Calculated properties

tetragonal Li2CoMnO4 (No. 119) by DFT (PBEsol) => unit cell volume 129.2 Å³, number of formula units Z 2
GeSi3C4 (Cm) by PET-OMat-S (machine-learned potential) => unit cell volume 182.8 Å³, number of formula units Z 2, volume per atom 11.42 Å³
AlBN2 (Pmn21) by DFT (r2SCAN) => unit cell volume 64.14 Å³, number of formula units Z 2
tetragonal SrAgTeF (No. 129) by DFT (PBEsol) => unit cell volume 174.8 Å³, number of atoms in the cell 8
monoclinic CoNi5 (No. 10) by DFT (PBEsol) => unit cell volume 62.21 Å³, number of atoms in the cell 6, volume per atom 10.37 Å³
HfTa2O6 (P-3m1) by DFT (PBE) => unit cell volume (9 atoms) 95.05 Å³
orthorhombic InGaAsSb (No. 25) by DFT (PBE) => unit cell volume 238.5 Å³, number of formula units Z 2
Li6O2Te (Pbam) by hybrid DFT (HSE06) => unit cell volume 234.4 Å³, number of atoms in the cell 18
LiCa2PdN (P4/mmm) by DFT (r2SCAN) => unit cell volume 91.50 Å³, number of formula units Z 1
HfZr7O4 (Cm) by DFT (PBEsol) => unit cell volume 369.1 Å³, number of atoms in the cell 24, volume per atom 15.38 Å³
monoclinic Ba2N2H (No. 15) by hybrid DFT (HSE06) => unit cell volume (Z = 4) 416.0 Å³
tetragonal V4WIr5 (No. 123) by MACE-MPA-0 (machine-learned potential) => unit cell volume 141.0 Å³, number of atoms in the cell 10
K4HgP2 (R-3m) by DFT (PBE) => unit cell volume (hexagonal axes, Z = 3) 770.3 Å³
monoclinic Hf2Ta2C3 (No. 12) by DFT (r2SCAN) => unit cell volume (Z = 2) 185.9 Å³, volume per atom 13.28 Å³
TiSn3C4 (P3m1) by PET-OMAD-S (machine-learned potential) => unit cell volume (Z = 1) 121.2 Å³
trigonal SrCaNI (No. 164) by DFT (PBEsol) => unit cell volume (8 atoms) 192.5 Å³
monoclinic ordered Hf0.5Ti0.5Te2 (No. 7) by PET-MAD-S 1.6 (machine-learned potential) => unit cell volume (12 atoms) 332.3 Å³
monoclinic CuV4O10 (No. 12) by DFT (r2SCAN) => unit cell volume (Z = 2) 360.3 Å³
NbCrMo (Imma) by DFT (LDA) => unit cell volume 178.7 Å³, number of formula units Z 4
β-niobium subnitride by DFT (PBEsol) => unit cell volume (Z = 3) 118.6 Å³
orthorhombic RhPt3Cu2Al3 (No. 25) by DFT (PBEsol) => unit cell volume (9 atoms) 143.1 Å³
tetragonal Ag2AlGaSe4 (No. 82) by hybrid DFT (HSE06) => unit cell volume 398.8 Å³, number of atoms in the cell 16
rhombohedral TaVMoC2 (No. 160) by DFT (r2SCAN) => unit cell volume (hexagonal axes) 171.6 Å³, number of atoms in the cell 15, volume per atom 11.44 Å³
α-zinc(II) chloride by DFT (PBEsol) => unit cell volume 305.7 Å³, number of formula units Z 4